First-principles data

compound & symmetry & system & method & result \\
\hline
C$_{22}$H$_{30}$N$_4$O$_{12}$Zn$_3$ & P$\bar{1}$ & - & r2SCAN + spin-orbit coupling & valence-band spin-splitting energy 0.00 meV; k-linear spin-splitting coefficient of the valence band 0.00 eV Å; energy separation of the spin-split conduction bands 0.00 meV; conduction-band spin-splitting constant α 0.00 eV Å \\
V6WMo3 & P21/m & - & r²SCAN & μ_0M_s 0.097 T; electron spin polarisation at ε$_F$ -23 % \\
ScPt2In7 & I4/mmm & - & r²SCAN & 3d orbital population per Sc atom (occupied states) 1.9; centre of gravity of the occupied Sc 3d states with respect to the Fermi energy -1.39 eV; 5d orbital population per Pt atom (occupied states) 9.1; centre of gravity of the occupied Pt 5d states with respect to the Fermi energy -3.47 eV; 5s orbital population per In atom (occupied states) 1.1; centre of gravity of the occupied In 5s states with respect to the Fermi energy -5.61 eV \\
Sr$_5$(BO$_3$)$_3$Cl & C222$_1$ & - & HSE & ε$_∞$ 2.85; refractive index n 1.69; birefringence Δn 0.023; below-gap reflectance 0.065; electronic contribution to the polarizability 24.0 Å³ per formula unit \\
Ta3TiN2 & P3m1 & - & r²SCAN & volume per atom 13.1 Å^3/atom \\
TlSrF$_3$ & Pm$\bar{3}$m & on the lattice of TlYbF3 & DD-PBE0 & computed bandgap 7.01 eV \\
Rb2LiMnH6 & P-3m1 & - & the RPA on a reaction (on r2SCAN's orbitals) & mean ΔE$_{RPA}$ for complete H$_2$ loss 0.81 eV per molecule \\
Ca$_3$AgAl$_3$Ge$_2$ & P$\bar{6}$2m & - & anisotropic Eliashberg theory in r2SCAN & anisotropic Eliashberg Tc with the r2SCAN functional (incl. SOC correction, if any) 0.0 K \\